Calculated properties

PET-OMAD-S (machine-learned potential) predicts that Zn3MgO4 [Amm2, orthorhombic] has a cell volume of 197.7 Å³ and a number of formula units Z of 2.
r2SCAN+rVV10 predicts that GaZnAgS3 [P21, monoclinic] has a volume of the conventional unit cell of 494.2 Å³ and a number of atoms in the cell of 24.
r²SCAN gives ZnPdMg [Pnma, orthorhombic] a unit cell volume of 190.0 Å³ and a number of atoms in the cell of 12.
r²SCAN gives Ni8Co [I4/mmm, tetragonal] a cell volume V of 189.4 Å³ and a number of atoms in the cell of 18.